First-principles data

| crystal | symmetry | method | result |
|---|---|---|---|
| CrBr2·2H2O | C2/m | r2SCAN+U+rVV10 | EFG tensor eigenvalue Vzz for Cr 4.80 ×10²¹ V/m²; η of the EFG at Cr 0.58; Cr quadrupolar coupling constant CQ (absolute value) 17.4 MHz; Cr NQR frequency ν_NQR (highest line) 9.18 MHz; EFG tensor eigenvalue Vzz for O -16.3 ×10²¹ V/m²; η of the EFG at O 0.55 |
| Ba1 In2 Sn9 | R-3m | r²SCAN | EFG tensor eigenvalue Vzz for Ba 2.55 ×10²¹ V/m²; η of the EFG at Ba 0.00; Ba quadrupolar coupling constant CQ (absolute value) 14.5 MHz; Ba NQR frequency ν_NQR (highest line) 7.27 MHz; EFG tensor eigenvalue Vzz for In -6.28 ×10²¹ V/m²; η of the EFG at In 0.00 |
| Hf1 Te1 | I41md | r²SCAN | EFG tensor eigenvalue Vzz for Hf 3.25 ×10²¹ V/m²; η of the EFG at Hf 0.04; Hf quadrupolar coupling constant CQ (absolute value) 265 MHz; Hf NQR frequency ν_NQR (highest line) 56.8 MHz; EFG tensor eigenvalue Vzz for Te 3.52 ×10²¹ V/m²; η of the EFG at Te 0.74 |
| Cl6 Ge1 Mg1 Sn1 | P42nm | r2SCAN+rVV10 | EFG tensor eigenvalue Vzz for Mg 0.36 ×10²¹ V/m²; η of the EFG at Mg 0.98; Mg quadrupolar coupling constant CQ (absolute value) 1.72 MHz; Mg NQR frequency ν_NQR (highest line) 0.456 MHz; EFG tensor eigenvalue Vzz for Sn -2.66 ×10²¹ V/m²; η of the EFG at Sn 0.80 |